Ag1 Mg15 S16 (space group I4/mmm) was studied in r²SCANh, where its total magnetic moment per formula unit equals 0.00 μB.
Within r²SCAN+rVV10, FeIrSb4C6O6F26 (space group P1) (remark: the magnetic order is undecided) is found to have a total magnetic moment per formula unit of 5.00 μB.
Within DFT (r2SCAN), K3BaBi4MnFe7O20 (space group Pmm2) is found to have a total magnetic moment per formula unit of 0.01 μB.
Au1 Ho6 Rh2 (space group P-6) was studied in DFT (r2SCAN) (remark: 4f moments left out), where its total magnetic moment per formula unit equals 0.00 μB.
low-pressure Mg₃BN₃ was studied in r²SCAN+rVV10, where its total magnetic moment per formula unit equals 0.00 μB.
Pb3ZnNb2O9 (space group Cm) was studied in DFT (r2SCAN), where its total magnetic moment per formula unit equals 0.00 μB.
Within DFT-PBEsol, Co1 Ni2 Pt3 (space group P2/m) (remark: another spin order may be lower) is found to have a total magnetic moment per formula unit of 4.24 μB.
Within DFT (r2SCAN), O6 Pu1 Sc1 Sr1 (space group P-31c) is found to have a total magnetic moment per formula unit of 1.00 μB.
Fe7Si4 (space group P-6m2) was studied in DFT-PBE (remark: another spin order may be lower), where its total magnetic moment per formula unit equals 10.85 μB.
Within DFT (r2SCAN), A-site-ordered spinel CuGaCr₄S₈ is found to have a total magnetic moment per formula unit of 0.00 μB.
Within DFT (r2SCAN), As1 Ga3 P2 (space group I-4m2) is found to have a total magnetic moment per formula unit of 0.00 μB.
Within DFT (r2SCAN), Ac1 La1 Lu2 Te6 (space group Amm2) is found to have a total magnetic moment per formula unit of 0.00 μB.